Ca2CuTaO6 (P21/m)
functional: r²SCAN
bulk modulus: 123 GPa

amorphous La58Si42 oxide
functional: a learned potential
density ρ: 4.920 g/cm³
number density: 67.038 atoms/nm³
⟨CN_cation⟩: 5.977

tetragonal Cu$_2$Ta$_2$W$_2$O$_{11}$Te$_2$ (I4/mmm, no. 139)
functional: r²SCAN
density ρ: 6.63 g/cm³
energy relative to competing phases: 113 meV per atom
cohesive energy E$_c$: 5.99 eV per atom
electronic density of states at the Fermi level N(E$_F$): 0.18 per eV per atom

tetragonal LaAu$_2$Sn$_2$ (I4/mmm, no. 139)
functional: r²SCAN
ΔH$_f$: -0.62 eV per atom

tetragonal SrAgF$_4$ (I4$_1$/a, no. 88)
functional: r2SCAN shifted to the HSE06 gap
direct absorption onset at α = 1 μm⁻¹: 3.13 eV
calculated E$_{onset}$ − E$_g$: 0.13 eV
direct absorption onset at α = 10 μm⁻¹: 3.13 eV
direct optical absorption coefficient α at λ = 589 nm: 0.00 per μm
maximum theoretical PV efficiency for a 0.5-micrometer-thick absorber (direct absorption only): 0.8 %

cubic Cu$_3$N (Pm-3m, no. 221), Mn atom occupying a Cu lattice site, 1 in 24
functional: r²SCAN
lattice constant a: 3.794 Å
⟨d⟩ from the doped site to its 2 NNs: 1.931 Å
relative change in volume per atom: 0.359 %

Y7ScO12 (C2/c), holes
functional: r2SCAN with spin–orbit coupling
remark: The holes are so heavy that they may hop rather than move in bands, which the calculation assumes
S (900 K, doping 1e+18 cm⁻³): 842 μV/K
S (900 K, doping 1e+19 cm⁻³): 644 μV/K
S (900 K, doping 1e+20 cm⁻³): 445 μV/K
S (900 K, doping 1e+21 cm⁻³): 247 μV/K

V(100)/MgMoN$_2$(0001), coincidence cell 3
functional: r2SCAN+rVV10
remark: this method failed a lab check: work of separation
work of separation: 1.68 J/m2

monoclinic Ca$_2$Ir$_2$In$_3$ (C2/m, no. 12)
functional: r²SCAN
worst-axis ρ$_{0λ}$: 34.7 ×10⁻¹⁶ Ω m²

rhombohedral CsNdTe$_2$ (R-3m, no. 166)
functional: r2SCAN+rVV10
ΔH$_f$: -1.69 eV per atom

rhombohedral PbMn$_4$S$_8$ (R-3m, no. 166)
functional: r²SCAN
D(E$_F$) with spin-orbit interaction: 0.43 per eV per atom

cubic PtCo$_3$Al$_4$ (Im-3m, no. 229)
functional: r²SCAN
elastic tensor component C$_{44}$: 139.0 GPa
largest atomic spin magnetic moment: 0.813 Bohr magnetons
VRH Poisson's ratio: 0.264
longitudinal sound velocity v$_l$ (polycrystalline): 6.215 km/s
polycrystalline transverse sound velocity: 3.518 km/s
Debye temperature (elastic): 504.6 K